## LaPdSn2 in P4/nmm, tetragonal
PET-OMat-S (machine-learned potential) results
cell volume V (Z = 2): 206.4 Å³
volume per atom: 25.80 Å³